Simulation summary

Within r²SCAN, La4NiGa12 [Im-3m] is found to have an unscreened Drude ħω_p of 3.58 eV, a lowest plasmon energy of 13.59 eV, a plasmonic figure of merit −ε′/ε″ at 633 nm of 0.39, an αs (opaque sample) of 31 %, a visible light transmittance of a 10 nm film of 15 % and an interband ε2 averaged over 800–2500 nm of 56.
ordered Hf0.75Ti0.25As [P3m1] was studied in r²SCAN, where its unscreened Drude ħω_p equals 2.77 eV, its minimum unscreened ħω_p over polarizations equals 2.01 eV, its lowest plasmon energy equals 19.24 eV, its plasmonic figure of merit −ε′/ε″ at 633 nm equals 0.12, its αs (opaque sample) equals 46 % and its visible light transmittance of a 10 nm film equals 33 %.
Within r²SCAN, SnPd2La2 [P4/mbm] is found to have an unscreened Drude ħω_p of 3.55 eV, a minimum unscreened ħω_p over polarizations of 3.19 eV, a lowest plasmon energy of 12.12 eV, a plasmonic figure of merit −ε′/ε″ at 633 nm of 0.07, an αs (opaque sample) of 46 % and a visible light transmittance of a 10 nm film of 36 %.
Within r²SCAN, Ga2Mg3Ca [Immm] is found to have an unscreened Drude ħω_p of 3.92 eV, a minimum unscreened ħω_p over polarizations of 3.18 eV, a lowest plasmon energy of 12.28 eV, a plasmonic figure of merit −ε′/ε″ at 633 nm of 0.20, an αs (opaque sample) of 38 % and a visible light transmittance of a 10 nm film of 15 %.
Within r²SCAN, AlPt2Mg4Si [P-6m2] is found to have an unscreened Drude ħω_p of 4.88 eV, a minimum unscreened ħω_p over polarizations of 1.26 eV, a lowest plasmon energy of 15.41 eV, an αs (opaque sample) of 46 %, a visible light transmittance of a 10 nm film of 28 % and a spectral extent of optical hyperbolicity of 0.29 eV.
Within r²SCAN, IrZrGe2 [Immm] is found to have an unscreened Drude ħω_p of 2.94 eV, a minimum unscreened ħω_p over polarizations of 2.50 eV, a lowest plasmon energy of 19.48 eV, an αs (opaque sample) of 50 %, a visible light transmittance of a 10 nm film of 21 % and a spectral extent of optical hyperbolicity of 0.00 eV.
Within r²SCAN, ScInAl2 [P4/mmm] is found to have an unscreened Drude ħω_p of 5.78 eV, a minimum unscreened ħω_p over polarizations of 5.61 eV, a lowest plasmon energy of 14.04 eV, an αs (opaque sample) of 39 %, a visible light transmittance of a 10 nm film of 11 % and a spectral extent of optical hyperbolicity of 0.00 eV.
Ir6YGe3Si [P-6m2] was studied in r²SCAN, where its unscreened Drude ħω_p equals 2.80 eV, its minimum unscreened ħω_p over polarizations equals 2.56 eV, its lowest plasmon energy equals 21.75 eV, its αs (opaque sample) equals 49 %, its visible light transmittance of a 10 nm film equals 24 % and its spectral extent of optical hyperbolicity equals 0.00 eV.
Within r²SCAN, Ti6C2ON3 [C2/m] is found to have an unscreened Drude ħω_p of 4.36 eV, a minimum unscreened ħω_p over polarizations of 3.14 eV, a lowest plasmon energy of 12.29 eV, a plasmonic figure of merit −ε′/ε″ at 633 nm of 1.1, an αs (opaque sample) of 39 % and a visible light transmittance of a 10 nm film of 59 %.
GaAgMgCa [F-43m] was studied in r²SCAN, where its unscreened Drude ħω_p equals 5.76 eV, its lowest plasmon energy equals 12.10 eV, its plasmonic figure of merit −ε′/ε″ at 633 nm equals 1.0, its αs (opaque sample) equals 28 %, its visible light transmittance of a 10 nm film equals 31 % and its interband ε2 averaged over 800–2500 nm equals 39.
Zr3GeC [Cmcm] was studied in r²SCAN, where its unscreened Drude ħω_p equals 3.81 eV, its minimum unscreened ħω_p over polarizations equals 2.97 eV, its lowest plasmon energy equals 17.98 eV, its αs (opaque sample) equals 51 %, its visible light transmittance of a 10 nm film equals 29 % and its spectral extent of optical hyperbolicity equals 0.00 eV.
Ti6AuSb2 [P-62m] was studied in r²SCAN, where its unscreened Drude ħω_p equals 2.67 eV, its minimum unscreened ħω_p over polarizations equals 1.40 eV, its lowest plasmon energy equals 16.51 eV, its plasmonic figure of merit −ε′/ε″ at 633 nm equals 0.08, its αs (opaque sample) equals 43 % and its visible light transmittance of a 10 nm film equals 25 %.
Within r²SCAN, Au8MgGe2 [C2/m] is found to have an unscreened Drude ħω_p of 5.15 eV, a minimum unscreened ħω_p over polarizations of 4.68 eV, a plasmonic figure of merit −ε′/ε″ at 633 nm of 0.99, an αs (opaque sample) of 25 %, a visible light transmittance of a 10 nm film of 23 % and a spectral extent of optical hyperbolicity of 0.00 eV.
Ga4Zn2Sr3 [C2/m] was studied in r²SCAN, where its unscreened Drude ħω_p equals 3.64 eV, its minimum unscreened ħω_p over polarizations equals 2.65 eV, its lowest plasmon energy equals 11.23 eV, its plasmonic figure of merit −ε′/ε″ at 633 nm equals 0.88, its αs (opaque sample) equals 44 % and its visible light transmittance of a 10 nm film equals 53 %.
Within r²SCAN, Pt2Th [I4/mmm] is found to have an unscreened Drude ħω_p of 5.20 eV, a minimum unscreened ħω_p over polarizations of 4.30 eV, a lowest plasmon energy of 1.02 eV, a transparency window width above the plasmon energy of 0.00 eV, an αs (opaque sample) of 48 % and a visible light transmittance of a 10 nm film of 20 %.
Within r²SCAN, Ga2AuPtLa [P4/nmm] is found to have an unscreened Drude ħω_p of 4.47 eV, a minimum unscreened ħω_p over polarizations of 2.16 eV, a lowest plasmon energy of 13.14 eV, a plasmonic figure of merit −ε′/ε″ at 633 nm of 0.29, an αs (opaque sample) of 37 % and a visible light transmittance of a 10 nm film of 32 %.
Within r²SCAN, AlZn4Pt3Sr2 [P-4m2] is found to have an unscreened Drude ħω_p of 4.56 eV, a minimum unscreened ħω_p over polarizations of 3.36 eV, a lowest plasmon energy of 12.06 eV, a plasmonic figure of merit −ε′/ε″ at 633 nm of 0.66, an αs (opaque sample) of 34 % and a visible light transmittance of a 10 nm film of 32 %.
GaCu2IrSc4 [R-3m] was studied in r²SCAN, where its unscreened Drude ħω_p equals 3.96 eV, its minimum unscreened ħω_p over polarizations equals 3.77 eV, its lowest plasmon energy equals 13.48 eV, its αs (opaque sample) equals 46 %, its visible light transmittance of a 10 nm film equals 36 % and its spectral extent of optical hyperbolicity equals 0.00 eV.
Within r²SCAN, AuSc3O [I4/mcm] is found to have an unscreened Drude ħω_p of 2.17 eV, a minimum unscreened ħω_p over polarizations of 2.01 eV, a lowest plasmon energy of 8.78 eV, an αs (opaque sample) of 53 %, a visible light transmittance of a 10 nm film of 33 % and a spectral extent of optical hyperbolicity of 0.00 eV.
Within r²SCAN, YScAl6 [P-6m2] is found to have an unscreened Drude ħω_p of 4.58 eV, a minimum unscreened ħω_p over polarizations of 4.14 eV, a lowest plasmon energy of 14.97 eV, an αs (opaque sample) of 39 %, a visible light transmittance of a 10 nm film of 15 % and a spectral extent of optical hyperbolicity of 0.00 eV.
Bi2Ga2In3 [C2/m] was studied in r²SCAN+rVV10, where its unscreened Drude ħω_p equals 5.52 eV, its minimum unscreened ħω_p over polarizations equals 4.91 eV, its lowest plasmon energy equals 12.49 eV, its plasmonic figure of merit −ε′/ε″ at 633 nm equals 0.71, its αs (opaque sample) equals 25 % and its visible light transmittance of a 10 nm film equals 13 %.
Within r²SCAN+rVV10, La6GeAs2S3 [C2/m] is found to have an unscreened Drude ħω_p of 3.57 eV, a lowest plasmon energy of 11.50 eV, an αs (opaque sample) of 66 %, a visible light transmittance of a 10 nm film of 58 %, a spectral extent of optical hyperbolicity of 0.00 eV and an interband ε2 averaged over 800–2500 nm of 3.2.
ZnFe2V [P4/mmm] was studied in r²SCAN, where its unscreened Drude ħω_p equals 2.43 eV, its minimum unscreened ħω_p over polarizations equals 1.01 eV, its lowest plasmon energy equals 14.61 eV, its αs (opaque sample) equals 42 %, its visible light transmittance of a 10 nm film equals 14 % and its spectral extent of optical hyperbolicity equals 0.00 eV.
Within r²SCAN, Sr3Pt8Ge [R3m] is found to have an unscreened Drude ħω_p of 3.37 eV, a minimum unscreened ħω_p over polarizations of 3.26 eV, an αs (opaque sample) of 43 %, a visible light transmittance of a 10 nm film of 23 %, a spectral extent of optical hyperbolicity of 0.00 eV and an interband ε2 averaged over 800–2500 nm of 31.
Within r²SCAN, Ga [Cmcm] is found to have an unscreened Drude ħω_p of 10.65 eV, a minimum unscreened ħω_p over polarizations of 9.62 eV, a lowest plasmon energy of 13.76 eV, a plasmonic figure of merit −ε′/ε″ at 633 nm of 0.74, an αs (opaque sample) of 16 % and a visible light transmittance of a 10 nm film of 7 %.
AuTi4N3 [P63/mmc] was studied in r²SCAN, where its unscreened Drude ħω_p equals 3.06 eV, its minimum unscreened ħω_p over polarizations equals 2.88 eV, its lowest plasmon energy equals 12.87 eV, its plasmonic figure of merit −ε′/ε″ at 633 nm equals 0.42, its αs (opaque sample) equals 35 % and its visible light transmittance of a 10 nm film equals 29 %.
CeZn5 [P6/mmm] was studied in r²SCAN, where its unscreened Drude ħω_p equals 3.76 eV, its minimum unscreened ħω_p over polarizations equals 3.32 eV, its plasmonic figure of merit −ε′/ε″ at 633 nm equals 0.12, its αs (opaque sample) equals 39 %, its visible light transmittance of a 10 nm film equals 20 % and its interband ε2 averaged over 800–2500 nm equals 40.
Within r²SCAN, Au2MgSrGe2 [P-3m1] is found to have an unscreened Drude ħω_p of 4.55 eV, a minimum unscreened ħω_p over polarizations of 4.09 eV, a lowest plasmon energy of 13.21 eV, a plasmonic figure of merit −ε′/ε″ at 633 nm of 0.18, an αs (opaque sample) of 47 % and a visible light transmittance of a 10 nm film of 39 %.
Within r²SCAN, Sn2PdCa2 [P4/mbm] is found to have an unscreened Drude ħω_p of 2.93 eV, a minimum unscreened ħω_p over polarizations of 2.17 eV, a lowest plasmon energy of 11.86 eV, a plasmonic figure of merit −ε′/ε″ at 633 nm of 0.07, an αs (opaque sample) of 48 % and a visible light transmittance of a 10 nm film of 31 %.
ordered Mg0.75Zn0.25Pd3 [P4/mmm] was studied in r²SCAN, where its unscreened Drude ħω_p equals 5.25 eV, its minimum unscreened ħω_p over polarizations equals 5.16 eV, its plasmonic figure of merit −ε′/ε″ at 633 nm equals 0.33, its αs (opaque sample) equals 31 %, its visible light transmittance of a 10 nm film equals 25 % and its spectral extent of optical hyperbolicity equals 0.00 eV.
Within r²SCAN, RhBa4O [Cmcm] is found to have an unscreened Drude ħω_p of 1.85 eV, a minimum unscreened ħω_p over polarizations of 0.89 eV, a lowest plasmon energy of 7.78 eV, an αs (opaque sample) of 58 %, a visible light transmittance of a 10 nm film of 42 % and a spectral extent of optical hyperbolicity of 0.00 eV.
TiLa3As5 [P6_3/mcm] was studied in r²SCAN, where its unscreened Drude ħω_p equals 3.27 eV, its minimum unscreened ħω_p over polarizations equals 1.81 eV, its lowest plasmon energy equals 10.64 eV, its αs (opaque sample) equals 53 %, its visible light transmittance of a 10 nm film equals 29 % and its spectral extent of optical hyperbolicity equals 0.00 eV.